Calculated properties

Formula; Space group; Theory; Remark; E_f [eV per atom]
trigonal Ti₅Ni₇; P-3m1; r²SCAN; -; -0.34
USeF; P-6m2; r²SCAN; -; -2.73
triclinic C₇H₁₇NO₇S; P-1; r2SCAN+rVV10; -; -0.56
FeNiZn4Ag2; P4/mmm; SOGGA; doubtful: it includes the strain energy of another functional's geometry; 0.00
orthorhombic In₅GaAs₄Sb₂; Pmm2; LDA; -; -0.17
orthorhombic Ti₃Ta₃Ge₄; Amm2; AM05; doubtful: it includes the strain energy of another functional's geometry; -0.62
trigonal ZrTiPtSe₆; P3m1; optB88-vdW; doubtful: it includes the strain energy of another functional's geometry; -0.96
monoclinic Mg₃MoN₄; P2₁/m; r²SCAN; -; -0.96
tetragonal WNi₃Ga₂; P4/mmm; PET-OMat-S (machine-learned potential); -; -0.21
monoclinic Sc₆NbAl₃; P2₁/m; r²SCAN; -; -0.25
trigonal Ta₃MoGe₂C₂; P3m1; GGA-PBEsol; -; -0.47
monoclinic Ba₂LaTaO₆; C2/m; MACE-MPA-0 (machine-learned potential); -; -3.25